PBEsol predicts that Y₃CuAl₃Si₂ in P6̄2m has a square-wire resistivity ρ (w = 8 nm, T = 300 K) of 48.4 uOhm cm.
r2SCAN + spin-orbit coupling predicts that MgCuP in Pnma (remark: The undoped crystal's own electrons and holes change the coefficient by 10 μV/K or more up to 10¹⁸ per cm³ at 300 K, up to 10¹⁹ at 600 K and up to 10²⁰ at 900 K, and the second set's often at heavier doping and lower temperature too. Those values, of which some even have their sign reversed, hang on the gap, and on giving electrons and holes the same relaxation time. r2SCAN usually makes a gap too narrow. HSE06 gives these bands a gap of 0.50 eV) has an undoped Seebeck coefficient at 300 K of 12 μV/K, an undoped Seebeck coefficient at 600 K of -3 μV/K and an undoped Seebeck coefficient at 900 K of -10 μV/K.
HSE06 + spin-orbit coupling predicts that holes in K2PdC2 in P-3m1 has a thermopower at 900 K for a doping level of 1e+18 cm⁻³ of 813 μV/K, a thermopower at 900 K for a doping level of 1e+19 cm⁻³ of 614 μV/K, a thermopower at 900 K for a doping level of 1e+20 cm⁻³ of 416 μV/K and a thermopower at 900 K for a doping level of 1e+21 cm⁻³ of 218 μV/K.
r2SCAN+rVV10 predicts that BaNbS₄ in C2/c has a lightness (L*) of 56, a CIE a* of 3, a b* (CIELAB color) of -2 and a CIE 1976 a,b chroma of 3.
HISS+SOC gives Rh₄Bi₄Se₃S in R3 (-0.8% strain applied along the [112̄0] axis) a calculated Eg^dir of 1.211 eV, a strain energy Es of 0.715 meV atom⁻¹ and a tension-positive uniaxial stress of -1.404 GPa.
SCAN+rVV10 gives CaPbF₆ in Fm3̄m (at a pressure of 4 GPa) a volume per atom of 18.8 Å3/atom.
strained cells' stresses (r2SCAN) predicts that Bi2Si3O9 in P63/m has a longitudinal modulus used as AMSET input of 120 GPa.
r2SCAN gives Ba₂Au₃SnGe₄ in P4̄m2 a g(EF) of 0.34 per eV per atom.
PBEsol gives Zn substituting for In (next to 2 In and 10 Sr) in Sr7In3O2 in P2/m (1 in 6) a substitution energy E_sub of 1.08 eV.
r2SCAN+U predicts that Zn₂Cr₃O₈ in P6₃mc has a bulk elastic modulus of 168 GPa.
r2SCAN gives V2Pt3Zn in P4/mmm (-1.6% biaxial strain in the (110) plane) an average DOS within approximately ±0.2 eV of the Fermi level of 0.565 states/eV per atom, a strain energy Es of 7.346 meV atom⁻¹ and a mean in-plane stress (negative in compression) of -5.502 GPa.
MACE-MPA-0 (machine-learned potential) predicts that Zr₆GeBi₂ in P6̄2m (P6̄2m ordered phase, 42% dissimilar pairs) has a bulk elastic modulus of 107 GPa.
r2SCAN+rVV10 gives Si_O (next to 4 Ca) in cubic pyrochlore Ca₂Ta₂O₇ (site fraction 1/28) a calculated widest gap in the density of states around EF of 1.958 eV and a calculated electronic gap between occupied and empty levels of 0.299 eV.
r2SCAN + spin-orbit coupling gives Ba₃P₄ in Fdd2 (remark: The undoped crystal's own electrons and holes change the coefficient by 10 μV/K or more up to 10¹⁸ per cm³ at 600 K and up to 10¹⁹ at 900 K, and the second set's often at heavier doping and lower temperature too. Those values, of which some even have their sign reversed, hang on the gap, and on giving electrons and holes the same relaxation time. r2SCAN usually makes a gap too narrow. HSE06 gives these bands a gap of 1.09 eV) an equilibrium electron-hole pair density of the undoped crystal at 300 K of 4.9e+13 per cm³, an equilibrium electron-hole pair density of the undoped crystal at 600 K of 1.2e+17 per cm³ and an equilibrium electron-hole pair density of the undoped crystal at 900 K of 2.5e+18 per cm³.
r2SCAN predicts that TbIrSi in Pnma has a real part of the relative permittivity at 633 nm of 5.7 and an ε2 at 633 nm of 13.
HSE06 predicts that Al₆S₇ in P2₁/m has a calculated energy band gap of 0.65 eV.